Calculated properties

| crystal | space group | functional | result |
|---|---|---|---|
| C5H14AsF3O2P2 | P-1, #2 | r2SCAN+rVV10 | closest C–H contact distance 1.09 Å; closest P–O contact distance 1.51 Å; closest As–F contact distance 1.76 Å |
| YFe | Pnma, #62 | r2SCAN meta-GGA | distance between nearest iron atoms 2.37 Å; closest Y–Fe contact distance 2.97 Å |
| MgPtAl4 | Cmcm, #63 | r2SCAN meta-GGA | closest Pt–Al contact distance 2.49 Å; distance between nearest aluminum atoms 2.70 Å; closest Mg–Pt contact distance 2.79 Å |
| Mg3Rh2In7 | C2/c, #15 | r2SCAN meta-GGA | closest Rh–In contact distance 2.66 Å; closest Mg–Rh contact distance 2.76 Å |
| Cd3In | Pm-3m, #221 | r2SCAN meta-GGA | distance between nearest cadmium atoms 3.18 Å; closest Cd–In contact distance 3.18 Å |
| BaSr9Ca2 | P4/mmm, #123 | r2SCAN meta-GGA | closest Sr–Ca contact distance 4.21 Å; distance between nearest strontium atoms 4.21 Å; closest Ba–Sr contact distance 4.28 Å |
| ScHfSb2 | R-3m | r2SCAN meta-GGA | closest Hf–Sb contact distance 2.91 Å; closest Sc–Sb contact distance 2.92 Å |
| CuNb2O6 | C2, #5 | r2SCAN+U | closest Nb–O contact distance 1.84 Å; closest Cu–O contact distance 1.95 Å |
| La6Co2Au | Immm | r2SCAN meta-GGA | closest La–Co contact distance 2.55 Å; closest La–Au contact distance 3.03 Å |
| Ni5RhTe12 | C2/m, #12 | r2SCAN+rVV10 | closest Ni–Te contact distance 2.55 Å; closest Rh–Te contact distance 2.64 Å |
| Sm2OS2 | P21/c | r2SCAN meta-GGA | closest Sm–O contact distance 2.31 Å; closest Sm–S contact distance 2.81 Å |
| Sc2Ru5Si3 | P4/mbm | r2SCAN meta-GGA | closest Ru–Si contact distance 2.34 Å; closest Sc–Si contact distance 2.71 Å |
| Sr3Au3Zn2 | Cmcm, #63 | r2SCAN meta-GGA | closest Au–Zn contact distance 2.64 Å; closest Sr–Au contact distance 3.22 Å; closest Sr–Zn contact distance 3.24 Å |
| Na6CdF12 | R-3, #148 | r2SCAN meta-GGA | distance between nearest fluorine atoms 1.99 Å; closest Cd–F contact distance 2.13 Å; closest Na–F contact distance 2.24 Å |
| Eu5Ge3 | I4/mcm, #140 | r2SCAN meta-GGA | distance between nearest germanium atoms 2.57 Å; closest Eu–Ge contact distance 3.17 Å |
| C16H8F4N2S2 | P21/c, #14 | r2SCAN+rVV10 | closest C–H contact distance 1.08 Å; closest C–F contact distance 1.33 Å; closest C–N contact distance 1.33 Å; distance between nearest carbon atoms 1.38 Å; closest C–S contact distance 1.75 Å |
| Sc4GeCBi | Cmcm, #63 | r2SCAN meta-GGA | closest Sc–C contact distance 2.21 Å; closest Sc–Ge contact distance 2.92 Å; closest Sc–Bi contact distance 2.93 Å |
| Ni6Ge5 | C2/m, #12 | r2SCAN meta-GGA | closest Ni–Ge contact distance 2.34 Å |
| Ba5Ga2Sn5 | C2/m, #12 | r2SCAN meta-GGA | closest Ga–Sn contact distance 2.67 Å; distance between nearest tin atoms 3.31 Å; closest Ba–Ga contact distance 3.56 Å; closest Ba–Sn contact distance 3.60 Å |
| LaPdGa2Al4 | P4/mmm, #123 | r2SCAN meta-GGA | distance between nearest gallium atoms 2.44 Å; closest Pd–Al contact distance 2.55 Å; closest La–Ga contact distance 3.27 Å |
| V6NiPt | Pm-3, #200 | r2SCAN meta-GGA | distance between nearest vanadium atoms 2.31 Å; closest V–Ni contact distance 2.63 Å; closest V–Pt contact distance 2.65 Å |
| Ba2In2Sn5 | P4/mmm | r2SCAN meta-GGA | distance between nearest indium atoms 2.82 Å; closest In–Sn contact distance 3.00 Å; closest Ba–Sn contact distance 3.55 Å; closest Ba–In contact distance 3.82 Å |
| PaMn2Si2C | P4/mmm, #123 | r2SCAN meta-GGA | closest Mn–C contact distance 2.00 Å; distance between nearest silicon atoms 2.32 Å; closest Pa–C contact distance 2.58 Å |
| Mn2FeO4 | C2/m, #12 | r2SCAN+U | closest Fe–O contact distance 1.91 Å |